r²SCAN run on monoclinic KMgSbBr2Cl4 (C2, #5) finished: unit cell volume (Z = 2) = 561.7 Å³
r²SCAN run on trigonal CsNaBa2U2O9 (P-3m1, #164) finished: unit cell volume (15 atoms) = 249.6 Å³
PBE run on orthorhombic Co-Pt-Ni compound CoPt2Ni (Pmmm, #47) finished: unit cell volume (Z = 1) = 53.72 Å³, volume per atom = 13.43 Å³
PET-OMAD-S (machine-learned potential) run on WMo2 (I4/mmm) finished: unit cell volume = 92.72 Å³, number of atoms in the cell = 6, volume per atom = 15.45 Å³
r²SCAN run on NaMoGa2F6 (Fm-3m) finished: unit cell volume (40 atoms) = 606.4 Å³
PET-OMAD-S (machine-learned potential) run on monoclinic gallium aluminum arsenide GaAlAs2 (Cc, #9) finished: unit cell volume = 730.6 Å³, number of atoms in the cell = 32, volume per atom = 22.83 Å³
PBEsol run on hexagonal Sc3Co3Ge2As (P-62m, #189) finished: unit cell volume (9 atoms) = 131.8 Å³
MACE-MPA-0 (machine-learned potential) run on hexagonal palladium sulfide (P6_3/mmc, #194) finished: unit cell volume = 66.77 Å³, number of formula units Z = 2
LDA run on Y4AsBiSb2 (Cmmm) finished: unit cell volume = 430.1 Å³, number of formula units Z = 2, volume per atom = 26.88 Å³
PBEsol run on orthorhombic tungsten molybdenum silicide W3MoSi8 (Cmmm, #65) finished: unit cell volume = 320.6 Å³, number of atoms in the cell = 24, volume per atom = 13.36 Å³
PBEsol run on InGaBSb3 (Imm2) finished: unit cell volume = 317.9 Å³, number of atoms in the cell = 12
PBE+U run on trigonal thallium manganese niobium oxide Tl2MnNb6O18 (P-3m1, #164) finished: unit cell volume = 418.0 Å³, number of atoms in the cell = 27
SevenNet-0 (machine-learned potential) run on orthorhombic titanium tungsten oxide TiWO5 (Pmm2, #25) finished: unit cell volume (14 atoms) = 190.2 Å³
optPBE-vdW run on ZrTa2SiC4 (R3m) finished: unit cell volume (hexagonal axes) = 268.3 Å³, number of atoms in the cell = 24, volume per atom = 11.18 Å³
r²SCAN run on L12 Fe3Ge finished: unit cell volume = 49.08 Å³, number of atoms in the cell = 4
r²SCAN+D4 run on rhombohedral gold aluminum sulfide AuAlS2 (R-3m, #166) finished: unit cell volume (hexagonal axes, Z = 3) = 229.6 Å³
revPBE run on gallium phosphide finished: unit cell volume (8 atoms) = 173.2 Å³
SevenNet-0 (machine-learned potential) run on monoclinic RbH3Cu2S2O10 (C2/m, #12) (remark: not the ground state) finished: unit cell volume = 424.6 Å³, number of formula units Z = 2, volume per atom = 11.79 Å³
r²SCAN run on rhombohedral potassium bismuthate (R-3c, #167) finished: unit cell volume (hexagonal axes) = 437.4 Å³, number of atoms in the cell = 30, volume per atom = 14.58 Å³
r²SCAN run on Sc2MgCSb (P4/mmm) finished: unit cell volume = 90.10 Å³, number of formula units Z = 1
r²SCAN run on monoclinic Sr3IrC3P2N (Pm, #6) finished: unit cell volume = 433.8 Å³, number of atoms in the cell = 20
LDA run on rhombohedral aluminum gallium zinc oxide AlGaZnO4 (R3m, #160) finished: unit cell volume (hexagonal axes, Z = 3) = 211.3 Å³, volume per atom = 10.06 Å³
PBEsol run on tetragonal strontium zirconate (I4/mcm, #140) finished: unit cell volume = 273.9 Å³, number of atoms in the cell = 20
PET-OMat-S (machine-learned potential) run on monoclinic Zn3SiGe2P6 (C2, #5) finished: unit cell volume = 481.8 Å³, number of atoms in the cell = 24